Within r2SCAN, La2Ir2Si2B in C2/m is found to have a resistivity times mean free path along worst axis of 58.9 ×10⁻¹⁶ Ω m².